Fr5ClF4 (C2/m) by r2SCAN+rVV10 shifted to the HSE06 gap -> refractive index at long wavelengths 1.63, electronic permittivity 2.65, refractive index at 589 nm 1.64, birefringence at long wavelengths 0.006, birefringence at 589 nm 0.006, Abbe number 59